Calculated properties

With r2SCAN+rVV10, we obtain for monoclinic PaHg3Cl6 (space group C2/m, no. 12) a closest Pa–Cl contact distance of 2.53 Å and a Hg–Hg nearest-neighbor distance of 2.68 Å.
With r2SCAN, we obtain for Y3PtAu2In3 (space group P-62m) a closest Pt–In contact distance of 2.78 Å, a closest Au–In contact distance of 2.90 Å and a closest Y–Au contact distance of 3.06 Å.
Calculations on orthorhombic Zn6Ir11B6 (space group Pmmm, no. 47) with r2SCAN yield a closest Ir–B contact distance of 2.12 Å, a Zn–Zn nearest-neighbor distance of 2.50 Å, a closest Ir–Zn contact distance of 2.63 Å and a closest Zn–B contact distance of 2.63 Å.
Calculations on tetragonal Sn4Zn3MgBa2 (space group P-4m2, no. 115) with r2SCAN yield a closest Zn–Sn contact distance of 2.68 Å, a closest Mg–Sn contact distance of 2.86 Å and a closest Ba–Zn contact distance of 3.63 Å.
With r2SCAN, we obtain for triclinic Mn5RbS8 (space group P1, no. 1) a closest Mn–S contact distance of 2.29 Å and a closest Rb–S contact distance of 3.32 Å.
Calculations on monoclinic Y6PSe5 (space group C2/m, no. 12) with r2SCAN yield a closest Y–P contact distance of 2.71 Å and a closest Y–Se contact distance of 2.88 Å.
Calculations on trigonal Mg2CaAsP (space group P3m1, no. 156) with r2SCAN yield a closest Mg–P contact distance of 2.59 Å, a closest Mg–As contact distance of 2.62 Å and a closest Ca–P contact distance of 3.04 Å.
With r2SCAN, we obtain for cubic MnCo3Se4 (space group P-43m, no. 215) a closest Co–Se contact distance of 2.43 Å and a closest Mn–Se contact distance of 2.46 Å.
With r2SCAN+rVV10, we obtain for C16H13ClO2 (space group P1) a closest H–O contact distance of 0.98 Å, a closest C–H contact distance of 1.08 Å, a closest C–O contact distance of 1.23 Å, a C–C nearest-neighbor distance of 1.34 Å and a closest C–Cl contact distance of 1.73 Å.
Calculations on Y2Cu4SnGe3 (space group P-4m2) with r2SCAN yield a closest Cu–Ge contact distance of 2.34 Å, a closest Cu–Sn contact distance of 2.58 Å and a closest Y–Ge contact distance of 3.08 Å.
Calculations on monoclinic Al5Zn2Ti (space group C2/m, no. 12) with r2SCAN yield a closest Zn–Al contact distance of 2.56 Å and a closest Ti–Al contact distance of 2.75 Å.
With r2SCAN+U, we obtain for triclinic TiFeO3 (space group P1, no. 1) a closest Ti–O contact distance of 1.86 Å and a closest Fe–O contact distance of 2.03 Å.